Computed values

DFT-r2SCAN predicts that the (001) Al4CuGaSe8 surface (P-42m, no. 111) (top layer half a layer of Cu, then 2 Se) has a surface energy of 0.24 J/m².
DFT-r2SCAN predicts that the (11-2) surface of SrCa(O2)(OH)2 (C2/m) has a surface energy of 0.48 J/m².
r²SCAN+SOC gives the (110) Rh3V2 surface (Immm, no. 71) (6.5 Å film) a surface energy of 2.27 J/m².
DFT (LDA) gives the (110) surface of Sc2SbTe (P4/mmm) (8.7 Å film) (remark: doubtful: it includes the strain energy of another functional's geometry) a surface energy of 0.64 J/m².
DFT-PBEsol gives the (110) SSb2W surface (C2/m, no. 12) (15.6 Å film) a surface energy of 1.01 J/m².
DFT-r2SCAN predicts that the (100) surface of ScNiSn (Pnma) (9.9 Å film) has a surface energy of 1.60 J/m².
DFT-r2SCAN predicts that the (110) surface of TiW5 (Cmmm) has a surface energy of 3.53 J/m².
r²SCAN+SOC gives the (101) Mo2Ti3Zn surface (P4/mmm, no. 123) (12.0 Å film) (remark: doubtful: it includes the strain energy of another functional's geometry) a surface energy of 2.36 J/m².